First-principles data

Calculations on thiourea phase I (thiocarbamide) with rVV10 yield a unit cell volume (32 atoms) of 342.0 Å³ and a volume per atom of 10.69 Å³. With LDA+U, we obtain for the potassium lithium zinc telluride KLiZnTe₂ in No. 156 a unit cell volume (Z = 1) of 135.9 Å³.